compound  space group  functional  result
NaCa2YTe4  P2/m  r²SCAN+rVV10  unit-cell volume (Z = 1) 249.5 Å³
Cs$_4$Pb$_3$GeSb$_4$  Cm, No. 8  PET-MAD-S 1.6+D3(BJ) (machine-learned potential)  unit cell volume (Z = 2) 983.1 Å³; volume per atom 40.96 Å³
ceria (ceric oxide)  Fm$\bar{3}$m, No. 225  LAK  volume of the unit cell (Z = 4) 165.7 Å³
Ni$_3$InBi  P$\bar{6}$m2, No. 187  PET-OMat-S (machine-learned potential)  unit cell volume 83.49 Å³; number of formula units Z 1; volume per atom 16.70 Å³
Mn2Fe2O7  Fd-3m  r²SCAN  unit cell volume 837.8 Å³; number of formula units Z 8
B2 nickel monoaluminide  Pm$\bar{3}$m, No. 221  SevenNet-0 (machine-learned potential)  unit cell volume (2 atoms) 24.04 Å³
CuAl2-type Ta$_2$Ni  -  BLYP  cell volume 194.8 Å³; number of atoms in the cell 12; volume per atom 16.23 Å³
KLaMn$_2$O$_6$  P4/mmm, No. 123  r²SCAN  unit-cell volume 109.9 Å³; number of atoms in the cell 10